formula  space group  case  method  remark  result
Ca$_{2}$O$_{7}$Os$_{2}$  Imm2, No. 44  -  r²SCAN  -  crystallographic density D$_{x}$ 7.03 g cm⁻³; formation energy with respect to competing phases -34 meV per atom; cohesive energy 5.68 eV/atom
Ge$_{2}$HfTi  Pmn2$_{1}$, No. 31  -  PBE  doubtful  DOS within ~0.2 eV of E$_{F}$ 0.271 states/eV per atom
AgPo$_{4}$Rb$_{2}$Ta  C2, No. 5  -  r2SCAN+rVV10  -  Debye sound velocity 0.97 km s⁻¹; maximum sound velocity over all directions 2.50 km s⁻¹; minimum acoustic velocity v$_{min}$ over all propagation directions 0.34 km s⁻¹; polycrystalline acoustic impedance 12.8 MRayl; Cahill–Watson–Pohl κ$_{L}$,min at T = 300 K 0.18 W m⁻¹ K⁻¹
NaN3  R-3m  at 9 GPa  PBEsol  -  frequency of the lowest Γ-point optical mode (negative values denote imaginary frequencies) 153.1 cm⁻¹
Pd$_{5}$Sr$_{3}$Zn$_{4}$  C2/m, No. 12  -  r²SCAN  -  crystallographic density D$_{x}$ 7.61 g cm⁻³; cohesive energy 3.24 eV/atom; electronic density of states at the Fermi level N(E$_{F}$) 0.41 per eV per atom
CLu$_{2}$Pb  P6$_{3}$/mmc, No. 194  -  r²SCAN  -  minimum over directions of the r2SCAN phonon-limited resistivity ρ at 300 K 27.17 micro-ohm cm
BGdO$_{3}$  P2$_{1}$/c, No. 14  -  PBE  -  ΔE$_{f}$ -2.9 eV/atom
CrO$_{2}$Tl  R$\bar{3}$m, No. 166  -  r2SCAN+U+rVV10  -  crystallographic density D$_{x}$ 9.28 g cm⁻³; electronic density of states at the Fermi level N(E$_{F}$) 0.23 per eV per atom
Cs$_{4}$Mo$_{3}$O$_{18}$Re$_{2}$  C2/c, No. 15  -  r2SCAN, of the electrons alone, at long wavelengths  -  refractive index 1.654; birefringence Δn 0.050
AgBa$_{2}$O$_{6}$W  C2/m, No. 12  -  r²SCAN  -  site magnetic moment (max.) 0.40 μ_B; magnetisation μ$_{0M}$ 0.00 T; ferromagnetic stabilization energy relative to the lowest competing magnetic order -56 meV per magnetic atom
As$_{2}$BGa  P$\bar{4}$m2, No. 115  -  PBE  -  mean atomic volume 18 Å³ per atom
LaNi2Rh3H6  P3m1  -  r²SCAN  -  highest Γ-point phonon frequency without LO–TO splitting 1439 cm⁻¹; frequency of the lowest-lying optical mode 67 cm⁻¹; H vibrational wavenumber (in phase with its own images) 1026 cm⁻¹
Nb4I13Br3  P1  -  r2SCAN+rVV10  -  crystallographic density D$_{x}$ 5.34 g cm⁻³; formation energy with respect to competing phases 5 meV per atom; cohesive energy 3.19 eV/atom
ZrTeSe  P-3m1  -  r2SCAN+rVV10  -  mean atomic volume 28 Å³ per atom
SbZr$_{3}$  Pm$\bar{3}$n, No. 223  -  PBEsol with the coupling to phonons  -  γ 27.52 mJ/(mol K²)
C$_{4}$Gd  Immm, No. 71  -  r²SCAN  -  crystallographic density D$_{x}$ 5.52 g cm⁻³; cohesive energy 6.97 eV/atom; electronic density of states at the Fermi level N(E$_{F}$) 0.19 per eV per atom
W7Ta  Pm-3  -  PET-OMAD-S (machine-learned potential)  without LO-TO splitting  highest Γ-point phonon frequency 226 cm⁻¹
S$_{2}$ScTl  P6$_{3}$/mmc, No. 194  -  r²SCAN  -  crystallographic density D$_{x}$ 5.61 g cm⁻³; cohesive energy 4.60 eV/atom
AsRbSn  P6$_{3}$mc, No. 186  with the lattice vectors of KSnAs  GW (G0W0@PBE)  doubtful: the step to a band edge, which was taken from another method's bands, may not hold here  calculated minimum direct energy gap 0.663 eV
GePb$_{2}$S$_{4}$  P2$_{1}$/c, No. 14  -  r²SCAN  -  optical permittivity ε$_{opt}$ 7.54
rhombohedral perovskite Br$_{3}$CsGe  -  -  r²SCAN  -  crystallographic density D$_{x}$ 4.03 g cm⁻³; cohesive energy 2.95 eV/atom
As$_{4}$S$_{3}$Te$_{3}$  P2$_{1}$, No. 4  -  r2SCAN+rVV10  -  crystallographic density D$_{x}$ 4.76 g cm⁻³; formation energy with respect to competing phases 14 meV per atom; cohesive energy 2.98 eV/atom
AsNb$_{4}$P$_{5}$Ta$_{2}$  Imm2, No. 44  -  PET-MAD-S 1.6+D3(BJ) (machine-learned potential)  -  Voigt–Reuss–Hill shear modulus 101.1 GPa; VRH Young's modulus 253.2 GPa; VRH Poisson's ratio 0.252; polycrystalline longitudinal sound velocity 6.031 km s⁻¹; S-wave velocity of the polycrystalline material 3.470 km s⁻¹; θ$_{D}$ from elastic constants 456.5 K
2H-S$_{2}$Sn  P$\bar{3}$m1, No. 164  ε$_{biax}$ = +0.5% in the (0001) plane  PET-MAD-S 1.6+D3(BJ) (machine-learned potential)  -  mean atomic volume 23 Å³ per atom
CoO$_{3}$Zn  R$\bar{3}$, No. 148  Ga replacing Zn, 1/8 substitution  PBEsol  -  total spin moment m$_{s}$ of the cell 7 μ_B; maximum local spin moment 0.650 μ_B
Rb2TeSe4  C2/m  -  r2SCAN+rVV10  -  mean atomic volume 32 Å³ per atom
GeHf$_{2}$  I4/mcm, No. 140  ε$_{biax}$ = -2.4% in the (001) plane  PBEsol  doubtful: the k-mesh, or the interpolation on it, may be too coarse  DOS within ~0.2 eV of E$_{F}$ 0.470 states/eV per atom
BLiS$_{2}$  Pna2$_{1}$, No. 33  -  r²SCAN  -  mean atomic volume 15 Å³ per atom
Hf$_{2}$N$_{2}$Sb  I4/mmm, No. 139  -  PBE  -  mean atomic volume 18 Å³ per atom
Li$_{2}$Ni$_{3}$O$_{8}$Te  C2/m, No. 12  -  r2SCAN+U  -  calculated E$_{g}$ (direct) 0.67 eV
BaCl$_{3}$O$_{3}$Re  Pmn2$_{1}$, No. 31  -  r2SCAN+rVV10  -  crystallographic density D$_{x}$ 4.56 g cm⁻³; cohesive energy 4.87 eV/atom
HfN$_{2}$Nb  P$\bar{6}$m2, No. 187  (11$\bar{2}$0) slab, 4.6 Å thick film  PBE  -  mean NN distance 2.045 Å; distance between the top and bottom atomic planes of the slab 2.958 Å; min. internuclear distance 1.984 Å